Zr₃SOSe₃Te (Cm, monoclinic) was studied in rev-vdW-DF2, where its V/N equals 24.9 Å³/atom.
Rb₂BaTa₂O₇ (I4/mmm, tetragonal) was studied in r2SCAN, where its Pugh's ratio B/G equals 1.85, its longitudinal wave speed c_L equals 4.87 km s⁻¹, its S-wave velocity V_S equals 2.73 km s⁻¹, its mean sound speed equals 3.04 km s⁻¹, its Debye temperature (Θ_D) equals 364 K and its glass limit of κ_lat equals 0.93 W/(m·K).
A magnesium atom occupying an indium lattice site (MgIn) in YInO₃ (P6₃cm, hexagonal) was studied in r2SCAN with HSE06 band edges, where its acceptor ionization energy (0/1−) equals 1.11 eV and its (0/1−) level's depth below the conduction band minimum equals 2.45 eV.
LiSr₂La₂RuO₈ (Imm2, orthorhombic) was studied in r2SCAN, where its minimum Ru–O interatomic distance equals 1.90 angstrom, its minimum Li–O interatomic distance equals 1.94 angstrom, its minimum La–O interatomic distance equals 2.21 angstrom and its minimum Sr–O interatomic distance equals 2.36 angstrom.
Ag2CuNi (Cmmm) (1 + 1 superlattice) was studied in EAM (force field), where its bulk modulus B_0 equals 113 GPa.
Within PBEsol, MgGa₄P₄S (R3m, rhombohedral) (on the lattice of CdGa4P4S) (remark: doubtful) is found to have an average electronic part of the relative permittivity of 9.300 and a mean long-wavelength refractive index of 3.050.
In the lab, SnO2 (P42/mnm) shows a formation enthalpy of -580.8 kJ/mol, or -2.007 eV/atom (cassiterite, 298 K). rutile SnO₂ was studied in r2SCANh, where its formation energy from the elements equals -1.86 eV atom⁻¹.
BaLaCuSe₃ (Cmcm, orthorhombic) was studied in r2SCAN + spin-orbit coupling, where its intrinsic a-axis conductivity normalised by the relaxation time τ at 900 K equals 0.0018 ×10¹⁸ per Ω m s, its σ_b/τ (undoped, 900 K) equals 0.00094 ×10¹⁸ per Ω m s and its intrinsic c-axis conductivity normalised by the relaxation time τ at 900 K equals 0.00076 ×10¹⁸ per Ω m s.
Within r2SCAN with HSE06 band edges, a carbon atom occupying an oxygen lattice site (CO) in cubic Y₂O₃ (Ia-3, cubic) (in the growth that favours it most) (remark: further charges may be stable) is found to have a formation energy in the -2 charge state with the Fermi level at the valence band maximum of 11.18 eV.
Ca3InGa (Cmcm) was studied in r2SCAN, where its CIE L* equals 84, its CIELAB red-green coordinate a* equals 1, its CIELAB b* equals 12 and its CIELAB chroma C* equals 12.
Within r2SCAN+rVV10, the cubic YPd₃(110)/cubic La₂O₃(110) interface is found to have a smallest cross-interface atomic separation of 2.20 angstrom and an interface dipole potential of 2.01 eV.
Within r2SCAN, ordered CsAgCdTe₁.₅Se₀.₅ (C2, monoclinic) (remark: doubtful) is found to have a direction-averaged hole mass m_h (harmonic mean) of 0.505 m₀.